With PBEsol, we obtain for InPO4 (indium phosphate) (space group F-43m) a unit cell volume (Z = 4) of 537.8 Å³.

With r2SCAN+U, we obtain for CrCO3 (space group C2/m) a volume of the conventional unit cell (20 atoms) of 275.2 Å³.

Calculations on AlI2Cl (space group Cm) with r2SCAN+rVV10 yield a unit cell volume (8 atoms) of 293.4 Å³.

Calculations on Cs2CeCl6 (cesium hexachlorocerate(IV)) (space group Fm-3m) with r2SCAN yield a unit cell volume (36 atoms) of 1226 Å³.

Calculations on MoTi3S8 (space group Cmmm) with PET-OMat-S (machine-learned potential) yield a unit cell volume of 468.1 Å³ and a number of atoms in the cell of 24.

Calculations on FeAlGe (space group P4/nmm) with PBEsol yield a volume of the conventional unit cell of 83.80 Å³ and a number of atoms in the cell of 6.

With vdW-DF-cx, we obtain for PtGaSi (space group F-43m) a unit-cell volume of 203.3 Å³ and a number of formula units Z of 4.

With PBE+D3(BJ), we obtain for BiSbTe3 (space group R3m) a unit cell volume (hexagonal axes, Z = 3) of 488.4 Å³.